Simulation summary

Task: estimate the r2SCAN+rVV10 result for GaY5Se5 [C2/m].
Answer: Bader partial charge averaged over Y sites 1.81 e, Bader partial charge averaged over Ga sites -2.06 e and Bader partial charge averaged over Se sites -1.40 e